DFT results

tetragonal MoPd₆Al in P4/mmm, No. 123, Pb at the Mo position (Pb_Mo), substitution level 1/4 by LDA (remark: doubtful: it includes the strain energy of another functional's geometry) → ΔE_sub -0.9 eV
triclinic MgHg₅SeTe₅ in P1, No. 1, Sb at the Te position (Sb_Te) (site 2 of 5), substitution level 1/15 by PBEsol → ΔE_sub 0.9 eV
monoclinic Cu₂Cr₃TaS₈ in P2/m, No. 10, Cd at the Cu position (Cd_Cu), substitution level 1/4 by r2SCAN+rVV10 (remark: not the ground state) → ΔE_sub -0.1 eV
hexagonal Ba₃FeN₃ in P6₃/m, No. 176, B at the N position (B_N), substitution level 1/12 by HSE06 (remark: doubtful: it includes the strain energy of another functional's geometry) → ΔE_sub 2.5 eV
monoclinic Pt₇NiSi₈ in Pm, No. 6, Fe at the Pt position (Fe_Pt) (site 7 of 7), substitution level 1/14 by HSE06 → ΔE_sub 1.6 eV
half-Heusler TiPtGe in F4̄3m, No. 216, Mo at the Ge position (Mo_Ge), substitution level 1/8 by r2SCAN+rVV10 → ΔE_sub 4.4 eV
LaYAuZn in F-43m, Ag substituting for Au, 1 in 8 by r2SCAN → ΔE_sub 1.1 eV
tetragonal Sr₃MnFeO₇ in I4mm, No. 107, F at the O position (F_O) (next to 1 Fe and 1 Mn), substitution level 1/28 by vdW-DF-cx (remark: doubtful: it includes the strain energy of another functional's geometry) → ΔE_sub -1.6 eV